With r²SCAN, we obtain for CaLaZnSi3 [Fmmm] an E above hull of 4 meV atom⁻¹, an energy of cohesion of 4.21 eV atom⁻¹, a density of states at the Fermi level of 0.32 per eV per atom, a γ<sub>band</sub> of 4.56 mJ/(mol K²) and a theoretical density of 4.27 g cm⁻³.